Q: What does DFT (r2SCAN) give for monoclinic KNiScS3 (P21/m)?
A: The electron effective mass along [101] is 1.3 m₀ and the b-axis electron effective mass is 3.0 m₀.

Task: estimate the DFT (r2SCAN) result for rhombohedral Fr2Hf(BO3)2 (R-3m).
Answer: effective mass of conduction electrons within the a–b plane 0.50 m₀ and me*[001] 0.45 m₀

Q: What does r2SCAN+U give for cordylite (NaBaCe2(CO3)4F)?
A: The effective mass of conduction electrons within the a–b plane is 37 m₀.

Q: What does DFT (r2SCAN) give for Rb2WO2F4 (C2/m)?
A: The b-axis electron effective mass is 5.4 m₀.

Q: What does r2SCAN+rVV10 give for rhombohedral ordered TlIn0.5Ga0.5Br3 (R-3)?
A: The effective mass of conduction electrons within the a–b plane is 0.38 m₀ and the me*[001] is 0.55 m₀.

Task: estimate the r2SCAN+rVV10 result for triclinic C8H21NO4S (P-1).
Answer: effective mass of electrons at an angle of 11° to [10−1] 1.1 m₀, me* at 4° from b 1.3 m₀ and effective mass of electrons at an angle of 8° to [1−11] 1.7 m₀

Task: estimate the r2SCAN+rVV10 result for triclinic RbAlUS4 (P-1).
Answer: me* at 13° from b 2.1 m₀ and effective mass of electrons at an angle of 21° to the crystallographic a axis 2.8 m₀

Q: What does r2SCAN+U give for Na2SrCoO4 (I-4)?
A: The effective mass of conduction electrons within the a–b plane is 30 m₀ and the me*[001] is 26 m₀.

Q: What does r2SCAN+rVV10 give for chalcopyrite CdSnP2?
A: The effective mass of conduction electrons within the a–b plane is 0.087 m₀ and the me*[001] is 0.078 m₀.
Experimentally, it has an electron mass of 0.035 m_e (density-of-states).

Task: estimate the r2SCAN+rVV10 result for monoclinic Rb2RuBr4F2 (C2/m).
Answer: b-axis electron effective mass 48 m₀

Task: estimate the DFT (r2SCAN) result for CdAs2O6 (P-31m).
Answer: effective mass of conduction electrons within the a–b plane 0.28 m₀ and me*[001] 0.33 m₀

Task: estimate the r2SCAN+rVV10 result for monoclinic CsMnNpS3 (P21/m).
Answer: electron effective mass along [101] 0.95 m₀, b-axis electron effective mass 2.3 m₀ and effective mass of electrons at an angle of 2° to [10−1] 5.1 m₀